First-principles data

orthorhombic potassium stannate (space group Cmc2₁) by a switching path (energies and Berry phases in r2SCAN) -> intrinsic coercive electric field E_c 5.7 MV/cm
monoclinic TlOH·H₂O (space group Pc) by a switching path -> intrinsic coercive electric field E_c 10.4 MV/cm
Sb2AsF9 (space group Ama2) by a switching path (energies and Berry phases in r2SCAN) -> intrinsic coercive electric field E_c 25.7 MV/cm
triclinic CuI₇ (space group P1) by a switching path (energies and Berry phases in r2SCAN+rVV10) -> intrinsic coercive electric field E_c 3.8 MV/cm